Calculated properties

When Pb3SnTe4 (space group R-3m) is calculated with PBEsol, harmonic, the ratio of the lowest phonon gap's upper edge to its lower (1 if there is no gap) by PBEsol is 1, the zero-point energy by PBEsol is 13.4 meV per atom and the vibrational entropy at 298 K by PBEsol is 424.0 J/(mol K).

We ran PBEsol, harmonic on HfN4Sc2Zr (space group P4/mmm) and found that its ratio of the lowest phonon gap's upper edge to its lower (1 if there is no gap) by PBEsol is 1.1, its zero-point energy by PBEsol is 67.5 meV per atom, its vibrational entropy at 298 K by PBEsol is 136.0 J/(mol K) and its harmonic heat capacity at 298 K by PBEsol is 152.0 J/(mol K).

When Li5BaCu4 (space group P6mm) (element: Ba) is calculated with PBEsol, harmonic, the ratio of the lowest phonon gap's upper edge to its lower (1 if there is no gap) by PBEsol is 1, the zero-point energy by PBEsol is 37.8 meV per atom, the vibrational entropy at 298 K by PBEsol is 317 J/(mol K), the harmonic heat capacity at 298 K by PBEsol is 226 J/(mol K), the mean frequency of Ba's vibrations by PBEsol is 50 cm⁻¹ and the root-mean-square displacement of Ba along one axis at 298 K by PBEsol is 0.165 Å.

We ran PBEsol, harmonic on BaBi6Nd (space group Fm-3m) (element: Nd) and found that its ratio of the lowest phonon gap's upper edge to its lower (1 if there is no gap) by PBEsol is 1, its zero-point energy by PBEsol is 11.7 meV per atom, its vibrational entropy at 298 K by PBEsol is 457.6 J/(mol K), its harmonic heat capacity at 298 K by PBEsol is 197.6 J/(mol K), its mean frequency of Nd's vibrations by PBEsol is 52 cm⁻¹ and its root-mean-square displacement of Nd along one axis at 298 K by PBEsol is 0.194 Å.

We ran PBEsol, harmonic on INTh (space group P4/nmm) (element: N) and found that its ratio of the lowest phonon gap's upper edge to its lower (1 if there is no gap) by PBEsol is 1.81, its zero-point energy by PBEsol is 41.5 meV per atom, its vibrational entropy at 298 K by PBEsol is 102.9 J/(mol K), its harmonic heat capacity at 298 K by PBEsol is 65.1 J/(mol K), its mean frequency of N's vibrations by PBEsol is 472 cm⁻¹ and its root-mean-square displacement of N along one axis at 298 K by PBEsol is 0.090 Å.

We ran PBEsol, harmonic on MgIr4Al3 (space group Im-3m) and found that its ratio of the lowest phonon gap's upper edge to its lower (1 if there is no gap) by PBEsol is 1.59, its zero-point energy by PBEsol is 43.0 meV per atom and its vibrational entropy at 298 K by PBEsol is 215.2 J/(mol K).

We ran PBEsol, harmonic on BaFe2HoO5 (space group P4/mmm) and found that its ratio of the lowest phonon gap's upper edge to its lower (1 if there is no gap) by PBEsol is 1, its zero-point energy by PBEsol is 49.8 meV per atom and its vibrational entropy at 298 K by PBEsol is 227.7 J/(mol K).

When YAl2Ge2 (space group P-3m1) (element: Ge) is calculated with PBEsol, harmonic, the ratio of the lowest phonon gap's upper edge to its lower (1 if there is no gap) by PBEsol is 1.22, the zero-point energy by PBEsol is 35.5 meV per atom, the vibrational entropy at 298 K by PBEsol is 154.5 J/(mol K), the mean frequency of Ge's vibrations by PBEsol is 164 cm⁻¹, the mean force constant of Ge by PBEsol is 140 N/m and the root-mean-square displacement of Ge along one axis at 0 K by PBEsol is 0.0422 Å.

We ran PBEsol, harmonic on BrLuO (space group P4/nmm) and found that its ratio of the lowest phonon gap's upper edge to its lower (1 if there is no gap) by PBEsol is 1.89, its zero-point energy by PBEsol is 43.1 meV per atom, its vibrational entropy at 298 K by PBEsol is 97.5 J/(mol K) and its harmonic heat capacity at 298 K by PBEsol is 64.8 J/(mol K).

When Ba2AlSbO6 (space group Fm-3m) is calculated with PBEsol, harmonic, the ratio of the lowest phonon gap's upper edge to its lower (1 if there is no gap) by PBEsol is 1.05, the zero-point energy by PBEsol is 59.1 meV per atom, the vibrational entropy at 298 K by PBEsol is 208 J/(mol K) and the frequency of the octahedra's tilt (negative if imaginary) by PBEsol is 170 cm⁻¹.

We ran PBEsol, harmonic on half-Heusler LiMgSb and found that its ratio of the lowest phonon gap's upper edge to its lower (1 if there is no gap) by PBEsol is 1.54, its zero-point energy by PBEsol is 35.9 meV per atom and its vibrational entropy at 298 K by PBEsol is 93.9 J/(mol K).

We ran PBEsol, harmonic on Br3CsSr (space group Cmcm) (element: Cs) and found that its ratio of the lowest phonon gap's upper edge to its lower (1 if there is no gap) by PBEsol is 1, its zero-point energy by PBEsol is 14.7 meV per atom, its vibrational entropy at 298 K by PBEsol is 263.0 J/(mol K), its harmonic heat capacity at 298 K by PBEsol is 123.0 J/(mol K), its mean frequency of Cs's vibrations by PBEsol is 50 cm⁻¹ and its root-mean-square displacement of Cs along one axis at 298 K by PBEsol is 0.191 Å.

When PaUCo2 (space group P2221) is calculated with PBEsol, harmonic, the ratio of the lowest phonon gap's upper edge to its lower (1 if there is no gap) by PBEsol is 1.1, the zero-point energy by PBEsol is 25.4 meV per atom and the vibrational entropy at 298 K by PBEsol is 152.8 J/(mol K).

When NaAlSeS (space group Ima2) (element: Na) is calculated with PBEsol, harmonic, the ratio of the lowest phonon gap's upper edge to its lower (1 if there is no gap) by PBEsol is 1.1, the zero-point energy by PBEsol is 36.5 meV per atom, the vibrational entropy at 298 K by PBEsol is 130.8 J/(mol K), the mean frequency of Na's vibrations by PBEsol is 115 cm⁻¹, the mean force constant of Na by PBEsol is 21 N/m and the root-mean-square displacement of Na along one axis at 0 K by PBEsol is 0.0871 Å.

When Li7Pd (space group P-6m2) is calculated with PBEsol, harmonic, the ratio of the lowest phonon gap's upper edge to its lower (1 if there is no gap) by PBEsol is 1, the zero-point energy by PBEsol is 43.9 meV per atom, the vibrational entropy at 298 K by PBEsol is 218.4 J/(mol K) and the harmonic heat capacity at 298 K by PBEsol is 176.0 J/(mol K).

We ran PBEsol, harmonic on Cs2I6Se (space group Fm-3m) (element: Cs) and found that its ratio of the lowest phonon gap's upper edge to its lower (1 if there is no gap) by PBEsol is 1.13, its zero-point energy by PBEsol is 12.6 meV per atom, its vibrational entropy at 298 K by PBEsol is 520.2 J/(mol K), its harmonic heat capacity at 298 K by PBEsol is 221.4 J/(mol K), its mean frequency of Cs's vibrations by PBEsol is 43 cm⁻¹ and its root-mean-square displacement of Cs along one axis at 298 K by PBEsol is 0.208 Å.

When F3Li4O2 (space group R-3m) is calculated with PBEsol, harmonic, the ratio of the lowest phonon gap's upper edge to its lower (1 if there is no gap) by PBEsol is 1.74, the zero-point energy by PBEsol is 62.4 meV per atom and the vibrational entropy at 298 K by PBEsol is 168.3 J/(mol K).

When WC-type NTa is calculated with PBEsol, harmonic, the ratio of the lowest phonon gap's upper edge to its lower (1 if there is no gap) by PBEsol is 1.69, the zero-point energy by PBEsol is 70.9 meV per atom and the vibrational entropy at 298 K by PBEsol is 34.2 J/(mol K). When NTa (phase not stated) is measured, the standard entropy is 42.7 J/(mol K) (298 K).

We ran PBEsol, harmonic on KNbO6W (space group Pmn21) and found that its ratio of the lowest phonon gap's upper edge to its lower (1 if there is no gap) by PBEsol is 1.21, its zero-point energy by PBEsol is 65.5 meV per atom, its vibrational entropy at 298 K by PBEsol is 180.9 J/(mol K) and its harmonic heat capacity at 298 K by PBEsol is 173.7 J/(mol K).

We ran PBEsol, harmonic on CsOH·2H2O (space group P4mm) and found that its ratio of the lowest phonon gap's upper edge to its lower (1 if there is no gap) by PBEsol is 1.2, its zero-point energy by PBEsol is 187.9 meV per atom, its vibrational entropy at 298 K by PBEsol is 161.1 J/(mol K) and its harmonic heat capacity at 298 K by PBEsol is 117.9 J/(mol K).

When Ti2SnAs (space group P-6m2) (element: Sn) is calculated with PBEsol, harmonic, the ratio of the lowest phonon gap's upper edge to its lower (1 if there is no gap) by PBEsol is 1.09, the zero-point energy by PBEsol is 34.3 meV per atom, the vibrational entropy at 298 K by PBEsol is 125.2 J/(mol K), the harmonic heat capacity at 298 K by PBEsol is 92.4 J/(mol K), the mean frequency of Sn's vibrations by PBEsol is 115 cm⁻¹ and the root-mean-square displacement of Sn along one axis at 298 K by PBEsol is 0.083 Å.

We ran PBEsol, harmonic on AgH2Pd2 (space group I4/mmm) (element: H) and found that its ratio of the lowest phonon gap's upper edge to its lower (1 if there is no gap) by PBEsol is 1.51, its zero-point energy by PBEsol is 49.4 meV per atom, its vibrational entropy at 298 K by PBEsol is 137.5 J/(mol K), its mean frequency of H's phonons by PBEsol is 473 cm⁻¹, its mean force constant of H by PBEsol is 14 N/m and its root-mean-square displacement of H along one axis at 0 K by PBEsol is 0.1921 Å.

When As2Zr (space group P4/nmm) is calculated with PBEsol, harmonic, the ratio of the lowest phonon gap's upper edge to its lower (1 if there is no gap) by PBEsol is 1, the zero-point energy by PBEsol is 31.0 meV per atom and the vibrational entropy at 298 K by PBEsol is 96.9 J/(mol K).

We ran PBEsol, harmonic on C4La2O6 (space group C2/m) and found that its ratio of the lowest phonon gap's upper edge to its lower (1 if there is no gap) by PBEsol is 1.2, its zero-point energy by PBEsol is 99.5 meV per atom and its vibrational entropy at 298 K by PBEsol is 222 J/(mol K).